| crystal | space group | functional | result |
|---|---|---|---|
| GaGe3C3N | Pm, monoclinic | BEEF-vdW | cell volume 97.62 Å³; number of formula units Z 1 |
| Ca2PtAuAs2 | P-6m2 | r2SCAN+rVV10 | volume of the unit cell (Z = 1) 130.1 Å³ |
| ScNbSe4 | P2/c | r2SCAN+rVV10 | unit-cell volume 286.0 Å³; number of atoms in the cell 12 |
| La5PtAg2 | Pbam | r2SCAN meta-GGA | volume of the unit cell (16 atoms) 480.3 Å³; volume per atom 30.02 Å³ |
| TiN (titanium mononitride) | Pm-3m, cubic | r2SCAN meta-GGA | conventional cell volume 69.71 Å³; number of formula units Z 3 |
| tistarite (titanium sesquioxide) | - | CHGNet 0.3.0 (machine-learned potential) | unit-cell volume (hexagonal axes, 30 atoms) 316.9 Å³; volume per atom 10.56 Å³ |
| LaTaO4 | C2/c | HSE06 hybrid DFT | volume of the conventional unit cell (Z = 4) 330.1 Å³; volume per atom 13.75 Å³ |
| foordite tin niobate | - | DFT (PBEsol) | volume of the unit cell (Z = 4) 460.6 Å³ |
| Rb2WF4Cl2 | P4/mmm, tetragonal | DFT (PBE) | unit cell volume (9 atoms) 204.5 Å³; volume per atom 22.72 Å³ |
| Ba2Cu3O4Cl2 | I4/mmm, tetragonal | DFT-LDA | volume of the conventional unit cell (Z = 2) 398.3 Å³ |
| NiHg4 | Im-3m, cubic | r2SCAN meta-GGA | unit cell volume (10 atoms) 224.2 Å³; volume per atom 22.42 Å³ |
| Hf2S3Se | Pm, monoclinic | HSE06+D3 | cell volume V (6 atoms) 140.7 Å³ |
| NaScP2O7 (sodium scandium pyrophosphate) | C2, monoclinic | MACE-MPA-0 (machine-learned potential) | cell volume (22 atoms) 267.8 Å³ |
| RuPt | P4/mmm | DFT-LDA | conventional cell volume 27.71 Å³; number of formula units Z 1; volume per atom 13.85 Å³ |
| TlPbI3 | Cmcm | r2SCAN meta-GGA | unit-cell volume 844.9 Å³; number of atoms in the cell 20 |
| In3AlN4 | P-43m | PET-OMat-S+D3(BJ) (machine-learned potential) | unit cell volume 113.8 Å³; number of formula units Z 1 |